DFT results

Within r2SCAN meta-GGA, Nb3WMn8 (P3m1) is found to have an elastic constant (C11) of 261 GPa, an elastic constant (C12) of 33.5 GPa, an elastic constant (C13) of 53.8 GPa, an elastic constant (C33) of 275 GPa, an elastic constant (C44) of 96.8 GPa and an elastic constant (C14) of -0.6 GPa. Within GGA-PBEsol, Mo4Nb2W3 (P-3m1) is found to have a formation energy of -0.10 eV/atom. AuBa6Pt2 (P-31m) was studied in r2SCAN+rVV10, where its states at the Fermi level equals 0.64 per eV per atom. GaNbO4 (C2/m) was studied in r2SCAN meta-GGA, where its distance to the next valence band equals 0.01 eV. Within r2SCAN+rVV10, Ga3Te2 (R-3m) is found to have a volume of 28.6 Å³/atom. Holmium replacing lithium (HoLi) in HILi2O (Pnma) was studied in r2SCAN with HSE06 band edges, where its zero phonon line (hole capture at charge +1) equals 3.44 eV, its relaxation energy (hole capture at charge +1) equals 0.96 eV, its mean phonon energy (hole capture at charge +1) equals 35 meV, its classical barrier to nonradiative capture (hole capture at charge +1) equals 1.61 eV, its emission peak if radiative (hole capture at charge +1) equals 2.48 eV and its emission width at 300 K (hole capture at charge +1) equals 0.56 eV. Ge4VW (C2/m) was studied in r2SCAN meta-GGA, where its lowest optical phonon at the zone centre (negative if imaginary) equals 141.7 cm⁻¹. Free holes in Ge3Pt2 (Pnma) was studied in r2SCAN + SOC (remark: The undoped crystal's own electrons and holes change the coefficient by 10 μV/K or more up to 10²¹ per cm³ at 300 K, up to 10²¹ at 600 K and up to 10²¹ at 900 K, and the second set's often at heavier doping and lower temperature too. Those values, of which some even have their sign reversed, hang on the overlap, and on giving electrons and holes the same relaxation time), where its Seebeck coefficient at 300 K (doping 1e+18 per cm³) equals -3 μV/K, its Seebeck coefficient at 300 K (doping 1e+19 per cm³) equals -3 μV/K, its Seebeck coefficient at 300 K (doping 1e+20 per cm³) equals -3 μV/K and its Seebeck coefficient at 300 K (doping 1e+21 per cm³) equals -1 μV/K.